At the r²SCAN level, chalcopyrite CdGeP2 (space group I-42d) shows a unit cell volume (Z = 4) of 359.4 Å³. At the r²SCAN level, Cr4InSe8 (space group F-43m, No. 216) shows a unit cell volume (52 atoms) of 1193 Å³. According to optB88-vdW, Ta4C3Si (space group Pmm2) has a unit cell volume (Z = 1) of 104.3 Å³. At the r²SCAN level, CrFeP (space group Pnma, No. 62) shows a unit cell volume (12 atoms) of 137.4 Å³.